Crystal & Symmetry & Method & ZPVE (r²SCAN) [meV per atom] & Highest r2SCAN phonon frequency [cm⁻¹] & Lowest r2SCAN phonon frequency at zone-boundary points q = G/2 (negative if imaginary) [cm⁻¹] & High-to-low edge ratio of the lowest-lying vibrational band gap at the r2SCAN level (1 if no gap opens) & Volumetric heat capacity at 298 K in the harmonic approximation (r2SCAN) [MJ/(m³·K)] \\
\hline
Cu2NiO3 & Pmmn & harmonic phonons (r2SCAN, with PBEsol+U's Born charges) & 57.4 & 590 & 42 & 1 & 3.463 \\